Computed values

Task: estimate the a learned potential, quasi-harmonic to first order, at constant pressure, on a structure that the potential relaxed and DFT didn't result for AlSiCN in P3m1.
Answer: heat capacity at constant pressure at 300 K by a learned potential 56.8 J/(mol K)

Q: What does PET-MAD, quasi-harmonic to first order, at constant pressure (on a structure that the potential relaxed and DFT didn't) give for LaPt in Pnma?
A: The heat capacity at constant pressure at 300 K by a learned potential is 50.2 J/(mol K).